First-principles data

Crystal; Space group; System; Functional; Mean frequency-normalised phonon linewidth at 300 K from MLIP-based Boltzmann transport [%]; Relative weight of the four-phonon channel in the scattering of phonons that carry heat, from MLIP-based Boltzmann transport at 300 K [%]
NeIr₄P₁₂; Im3̄; temperature: 300; Boltzmann equation in PET-MAD, on a structure that the potential relaxed and DFT didn't; 0.6; 4